First-principles data

Compound, Symmetry, Functional, Result
monoclinic Hf1 O8 Ti2 V1, P2, GGA-PBEsol, unit cell volume (Z = 1) 141.3 Å³
Pr2Ni8As, Amm2, GGA-PBE, unit cell volume 328.9 Å³; number of atoms in the cell 22
cubic Ir2 Mg1 V1, Fm3̄m, GGA-PBEsol, unit cell volume 222.4 Å³; number of formula units Z 4
rock-salt YN, -, GGA-PBEsol, unit cell volume (8 atoms) 114.4 Å³
triclinic C₃₀H₃₈N₆O₂, P1̄, r2SCAN+rVV10, unit cell volume (Z = 1) 674.9 Å³; volume per atom 8.880 Å³
monoclinic ordered Zr₀.₅Ti₀.₅Se₂, P2/m, LDA, unit cell volume 131.2 Å³; number of atoms in the cell 6; volume per atom 21.87 Å³
orthorhombic S2 Sn1, Pbcn, GGA-PBE, unit cell volume (12 atoms) 278.1 Å³
tetragonal F2 Hg1 Na2, I4/mmm, r2SCAN+rVV10, unit cell volume 163.0 Å³; number of formula units Z 2
orthorhombic Ga2 Ir1 Zr1, Cmcm, GGA-PBEsol, unit cell volume (16 atoms) 262.8 Å³
tetragonal O2 Se1, P4₂/mbc, r²SCAN, unit cell volume (Z = 8) 364.1 Å³; volume per atom 15.17 Å³
cubic Au1 Br1, Fm3̄m, MACE-MPA-0 (machine-learned potential), unit cell volume (8 atoms) 198.3 Å³
trigonal Ga1 P2 Sb1, P3m1, LDA, unit cell volume 98.58 Å³; number of atoms in the cell 4